DFT results

* ordered Ga₁.₇₅Al₀.₂₅O₃ [P1̄, No. 2]: r²SCAN average net Bader charge per Ga atom 1.98 e, average net Bader charge per Al atom 2.59 e, average net Bader charge per O atom -1.37 e
* YScO₂(O₂) [Cm, No. 8]: G0W0 from r²SCAN computed minimum direct G0W0 band gap without excitonic effects 6.35 eV
* diamond-cubic Ge [Fd3̄m, No. 227], substitutional B next to substitutional B: HSE06 binding energy E_b (E_F at the VBM, > 0 is attractive) -0.73 eV, binding energy E_b (E_F at midgap, > 0 is attractive) -0.73 eV, binding energy E_b (E_F at the CBM, > 0 is attractive) -0.73 eV, binding energy E_b (neutral defects, > 0 is attractive) -0.73 eV
* Pd2CuZn3 [P4/mmm]: r²SCAN electronic density of states at the Fermi level N(E_F) 0.26 per eV per atom
* BiScS₃ [Pnma, No. 62]: r²SCAN computed energy band gap 1.9 eV
* Cs₃RbCu₂P₂ [Pm, No. 6]: PBEsol (remark: without LO-TO splitting) highest phonon wavenumber at q = 0 (without LO–TO splitting) 347 cm-1
* La₃CSb [Pm3̄m, No. 221]: r²SCAN+rVV10 La-site V_zz -40.0 ×10²¹ V/m², EFG asymmetry parameter η at the La site 0.00, abs(C_Q) for La 199 MHz, highest La NQR frequency 42.6 MHz, C-site V_zz 0.00 ×10²¹ V/m², Sb-site V_zz 0.00 ×10²¹ V/m²
* CsSrCO3F [P-6m2], -0.75% biaxial strain in the (11-20) plane: r²SCAN lattice parameter a 5.341 Å, length of lattice vector c 4.907 Å, volumetric mass density 4.076 g/cm³, mean distance to the closest neighbouring atom 1.870 Å, distance from carbon to the closest atom in its first coordination shell 1.287 Å, longest C bond length in the first coordination shell 1.289 Å
* Tl₃Sc₂US₆ [C2/m, No. 12]: r²SCAN CBM effective mass 1.20 m_0
* GaV₂O₅ [C2/c, No. 15], at 300 K: r²SCAN+U cubic anharmonic force as a percentage of the harmonic force at classical thermal displacements 16, percent of heat-carrying phonon scattering due to four-phonon processes 17, off-diagonal contribution to lattice thermal conductivity in percent 20
* Ba₃HfTiMnO₉ [P3m1, No. 156]: PBEsol+DMFT largest lasting magnetic moment of any d shell in the paramagnetic regime 2.959 μ_B, largest instantaneous d-shell magnetic moment 3.165 μ_B
* NaI, Na migration by the vacancy mechanism, rock-salt, charge -1: HSE06 migration energy for a nearest-neighbour jump of 4.57 Å 0.47 eV
* Nb₂VSe₄ [C2/m, No. 12], (010) facet, 6.9 Å film: LDA (remark: not the ground state) WF 4.7 eV
* C₄H₂₀B₄Cl₂P₂O₆ [P1̄, No. 2]: LC-ωPBE computed energy band gap 11.0 eV
* Cu₂CdSnTe₄ [I4̄2m, No. 121], +0.8% uniaxial strain along [001]: r²SCAN+rVV10 computed E_g (direct) 0.169 eV
* YBr₃ [R3̄, No. 148]: r²SCAN+rVV10 per-atom electron population of the occupied Y(4d) states 1.7, per-atom electron population of the occupied Br(4p) states 5.4, Br 4p-band center vs. VBM (occupied states) -1.28 eV
* C16H8Br2F4N2 [P-1]: r²SCAN+rVV10 shifted to the HSE06 gap refractive index n at 12° from [100] (λ = 589 nm) 1.51, n(589 nm) at 34° from c 1.98, principal refractive index at 589 nm (60° from b) 2.06
* junction between SrHfₓSn₁₋ₓO₃ (x = 0.75) and SrZrₓSn₁₋ₓO₃ (x = 0.75) grown on SrHf₀.₇₅Sn₀.₂₅O₃(001): a dielectric-dependent hybrid+SOC hole barrier from SrHf₀.₇₅Sn₀.₂₅O₃ into SrZr₀.₇₅Sn₀.₂₅O₃ -0.035 eV, computed bandgap of SrHf₀.₇₅Sn₀.₂₅O₃ 6.666 eV, computed bandgap of SrZr₀.₇₅Sn₀.₂₅O₃ 6.285 eV
* SrAgO₂ [C2/m, No. 12]: r²SCAN ΔE_hull 14 meV/atom, cohesive energy 4.24 eV/atom, volumetric mass density 6.13 g/cm³
* Cs₂AuSn [I4̄c2, No. 120]: r²SCAN volumetric mass density 5.63 g/cm³, energy relative to the most stable decomposition products 42 meV/atom, cohesive energy 2.35 eV/atom
* Fr₃Cd₂Cl₇ [I4/mmm, No. 139]: r²SCAN+SOC r²SCAN bandgap including SOC 3.14 eV
* CuSe₂Cl [P2₁/c, No. 14], n-type carriers: r²SCAN+SOC (remark: The undoped crystal's own electrons and holes change the coefficient by 10 μV/K or more up to 10¹⁸ per cm³ at 600 K and up to 10¹⁹ at 900 K, and the second set's often at heavier doping and lower temperature too. Those values hang on the gap, and on giving electrons and holes the same relaxation time. r2SCAN usually makes a gap too narrow) maximum PF/τ at 300 K 4.1 ×10¹⁰ W/(m K² s), maximum PF/τ at 600 K 11 ×10¹⁰ W/(m K² s), maximum PF/τ at 900 K 18 ×10¹⁰ W/(m K² s)
* Mo₃Ge(111) (Pm3̄n) grown on Rh₂P(111) (Fm3̄m): r²SCAN+rVV10 separation work 4.08 J/m^2, shortest interfacial contact distance 2.43 Å, ΔΦ (Mo₃Ge relative to Rh₂P) -0.54 eV
* amorphous SiO2, interstitial Li: HSE06 (remark: this method missed its lab check; a learned potential made the glass; HSE06 spreads holes too much in silica) SD of vertical charge transition level from E_VBM across defect sites (q: 0 → +1) 0.41 eV
* LiScVF6 [P42nm]: r²SCAN+SOC orbital contribution to the V magnetic moment with spins oriented along the c axis -0.026 μ_B, orbital moment per V atom (M ∥ a) -0.027 μ_B
* Hg₅GaP₂O [P1̄, No. 2]: r²SCAN+rVV10 volumetric mass density 9.28 g/cm³, energy relative to the most stable decomposition products 80 meV/atom, cohesive energy 2.25 eV/atom, density of states at the Fermi level 0.15 per eV per atom
* ZnTe(001) with a W overlayer: r²SCAN areal energy density of the interface 2.26 J/m^2
* YCBr [C2/m, No. 12]: r²SCAN+rVV10 wavelength at the reflectance minimum 500 nm, reflectivity at the bottom of the spectral dip 16 %
* TiPt₈Zn₂ [C2/m, No. 12]: r²SCAN average volume of titanium atoms by Bader partitioning 8.7 Å³, average volume of platinum atoms by Bader partitioning 16.9 Å³, average volume of zinc atoms by Bader partitioning 10.2 Å³
* Ga2Sn2Bi [P4/mbm]: r²SCAN+rVV10 volume-normalized absorption cross section of a small nanosphere in water (400–700 nm) 5.0 μm²/μm³, volume-normalized absorption cross section of a small nanosphere in water (700–1350 nm) 1.0 μm²/μm³
* NaAcFeH₆ [P3m1, No. 156], neutral Ac monovacancy, 54-atom cell: r²SCAN mean outward displacement of first-shell atoms from the defect site 0.085 Å, maximum change in position of a host atom 0.263 Å
* MgCoRhAl [F4̄3m, No. 216]: r²SCAN ε_2^inter(3 eV) 8.5, ε_2^inter(5 eV) 7.5